Simulation summary

| formula | space group | method | remark | result |
|---|---|---|---|---|
| Cd$_3$ZnMn$_3$Sc$_2$ | Cm | HSE06 | - | unit cell volume 297.2 Å³; number of formula units Z 2 |
| CdAg$_2$SiTe$_4$ | I$\bar{4}$2m | r²SCAN+rVV10 | - | unit cell volume 495.9 Å³; number of atoms in the cell 16 |
| GeS2 | I-42d | PBEsol+D3(BJ) | doubtful: it relaxed to a cell whose proportions differ from the given one's by over 8% | unit cell volume 258.4 Å³; number of atoms in the cell 12; volume per atom 21.53 Å³ |
| GaPOS$_3$ | P1 | MACE-MPA-0 (machine-learned potential) | - | unit cell volume 131.7 Å³; number of formula units Z 1 |
| hexagonal W$_2$N$_3$ | - | vdW-DF-cx | - | unit cell volume 111.6 Å³; number of formula units Z 2; volume per atom 11.16 Å³ |
| AuK$_5$Sb$_2$ | R$\bar{3}$m | MACE-MPA-0 (machine-learned potential) | - | unit cell volume (hexagonal axes) 888.0 Å³; number of formula units Z 3 |
| RhAlSr$_2$O$_6$ | Fm$\bar{3}$m | r2SCAN | - | unit cell volume 454.0 Å³; number of atoms in the cell 40 |
| spinel WNa$_2$O$_4$ | - | AM05 | - | unit cell volume (Z = 8) 777.3 Å³; volume per atom 13.88 Å³ |
| La6Al3Zn2Cd | Cmmm | PBEsol | - | unit cell volume 632.0 Å³; number of formula units Z 2; volume per atom 26.33 Å³ |
| BiVO$_8$Se$_2$ | P2$_1$/c | HSEsol | - | unit cell volume 1289 Å³; number of atoms in the cell 96; volume per atom 13.43 Å³ |
| Mg3BN3 | P4/mmm | PBEsol | - | unit cell volume 74.72 Å³; number of formula units Z 1 |
| NiPtCo$_2$Fe$_2$ | P4mm | MACE-MPA-0 (machine-learned potential) | - | unit cell volume 73.51 Å³; number of formula units Z 1 |